Calculated properties

compound & space group & method & remark & electron-phonon resistivity ρ$_e$-ph at T = 300 K [uOhm cm] & mean free path of conduction electrons at 300 K limited by lattice vibrations alone [nm] & expt. \\
\hline
CrTe & #166 & phonons alone in PBEsol, with the spins held in order, at 300 K & relaxed again to a volume 8% smaller than its try's & 36.70 & 5.9 & CrTe (B8_1 (NiAs type), P63/mmc): resistivity 500 μΩ cm (298 K) \\